Computed values

| Formula | Symmetry | System | Method | Remark | Volume per atom [Å³ per atom] |
|---|---|---|---|---|---|
| MnPt3Ni4 | P4/mmm, tetragonal | (001) biaxial strain, ε = -0.5% | PET-OMat-S (machine-learned potential) | not the ground state | 13.0 |